First-principles data

According to r2SCAN+rVV10, BaAgP [P213] has an elastic constant (C11) of 57.1 GPa, an elastic constant (C12) of 40.9 GPa and an elastic constant (C44) of 26.9 GPa. At the r2SCAN meta-GGA level, calcium indium germanide (Ca<sub>2</sub>InGe<sub>2</sub>) [P4/mbm] shows a nearest neighbours (Ge–Ge) of 2.52 Å, a nearest neighbours (In–Ge) of 2.89 Å and a nearest neighbours (Ca–Ge) of 3.08 Å. According to r2SCAN meta-GGA, lithium peroxide (Li<sub>2</sub>O<sub>2</sub>) [Pnma] has a highest phonon frequency of 874 cm-1, a mean phonon frequency of 400 cm-1, a Debye temperature of the mean phonon frequency of 767 K, a widest phonon gap of 182 cm-1, a zero point energy of 74.3 meV/atom and an isochoric specific heat at 298 K of 1.60 J/(g K). According to r2SCAN+rVV10, titanium tantalum telluride (Ti<sub>3</sub>TaTe<sub>8</sub>) [R-3m] (remark: metallic, and in good metals electrons carry most of the heat) has a bulk over shear modulus of 1.74, a longitudinal sound speed of 2.86 km/s, a transverse sound speed of 1.63 km/s, a mean sound speed of 1.81 km/s, a Debye temperature of 177 K and a minimum lattice thermal conductivity of 0.37 W/(m K). According to r2SCAN+rVV10, palladium platinum telluride (PdPt<sub>2</sub>Te<sub>3</sub>) [P6<sub>3</sub>/mmc] has a calculated band gap of 0.0 eV. According to r2SCAN shifted to the HSE06 gap, potassium silver yttrium fluoride (KAg<sub>2</sub>YF<sub>6</sub>) [R3] has a refractive index at long wavelengths of 1.52, an electronic permittivity of 2.30, a refractive index at 589 nm of 1.53, a birefringence at long wavelengths of 0.003, a birefringence at 589 nm of 0.003 and a Abbe number of 61. According to r2SCAN meta-GGA, HfTiB4 [Immm] has an interband ε2 (3 eV) of 13 and an interband ε2 (5 eV) of 9.7. At the r2SCAN meta-GGA level, yttrium silicide (YSi<sub>3</sub>) [I4/mmm] (at 600 kelvin) shows a frequency below which heat is carried (50%) of 67 cm-1 and a frequency below which heat is carried (90%) of 176 cm-1.